Computed values

compound & symmetry & method & result \\
\hline
CsCl-type rubidium iodide & #221 & DFT (PBE) & unit cell volume 90.33 Å³; number of atoms in the cell 2 \\
TlPbBr3 & R3c & SevenNet-l3i5 (machine-learned potential) & unit cell volume (hexagonal axes, 30 atoms) 1212 Å³ \\